Crystal & Symmetry & System & Theory & Result \\
\hline
CaMg$_{2}$Ag$_{4}$ & I4/mmm, No. 139 & - & vdW-DF2 & enthalpy of formation -0.33 eV atom⁻¹ \\
NaBaAsO$_{4}$ & P3m1, No. 156 & - & DFT-r2SCAN & electron effective mass m* 0.46 m_e \\
tellurium & P2$_{1}$, No. 4 & - & rev-vdW-DF2 & min. NN distance for Te 2.868 angstrom \\
Au$_{5}$Sn & P-1, No. 2 & - & DFT-r2SCAN & unscreened Drude plasma frequency ħω_p 7.18 eV; lowest principal unscreened plasma frequency 6.45 eV; LSPR quality factor −ε′/ε″ (λ = 633 nm) 1.4; solar absorptivity of the opaque material 24 %; T$_{lum}$ (film thickness 10 nm) 32 %; hyperbolic bandwidth 0.00 eV \\
Rb$_{2}$Y$_{2}$PtO$_{6}$ & C2/m, No. 12 & - & r²SCAN shifted to the HSE06 gap & RI (long-wavelength limit) 1.91; electronic contribution to the dielectric constant 3.63; optical constant n at 589 nm 1.95; long-wavelength refractive-index anisotropy 0.139; optical anisotropy Δn (589 nm) 0.157; Abbe number 27 \\
cubic BAs & F-43m & interstitial H & r²SCAN with HSE06 band edges & no. of unpaired e⁻ (charge +1) 0.00; no. of unpaired e⁻ (charge 0) 1; no. of unpaired e⁻ (charge -1) 0.00 \\
Sr2Cu2O5 & Pna21 & - & r²SCAN+U+rVV10 & enthalpy of formation -1.79 eV atom⁻¹ \\
TiMnCo & Imma, No. 74 & - & DFT-r2SCAN & imaginary part of the dielectric constant due to interband transitions at 3 eV 17; imaginary part of the dielectric constant due to interband transitions at 5 eV 9.2 \\